monoclinic Nb2Se(001) on a hexagonal SrAgP(10-12) substrate was studied in r2SCAN+rVV10 with HSE06 band edges (remark: this method failed a lab check: a barrier's change between two metals on one substrate), where its electron Schottky barrier equals 1.03 eV and its hole Schottky barrier equals -0.08 eV. Within r2SCAN with HSE06 band edges, ZrZn on AlGaN2(000-1) (remark: this method failed its lab check) is found to have an electron Schottky barrier of 0.78 eV and a hole Schottky barrier of 3.41 eV. Within r2SCAN+rVV10 with HSE06 band edges, face-centered cubic Ac(111) on a monoclinic Zn3Mo2O9(001) substrate (remark: this method failed a lab check: a barrier's change between two metals on one substrate) is found to have an electron Schottky barrier of 1.37 eV and a hole Schottky barrier of 3.04 eV. Within r2SCAN+rVV10 with HSE06 band edges, Ti(0001) on TiO2(001) (anatase structure) is found to have an electron Schottky barrier of 0.05 eV. In the lab, Ti on TiO2 shows a Schottky barrier for electrons of 0.13 eV (8 nm thin film, I-V).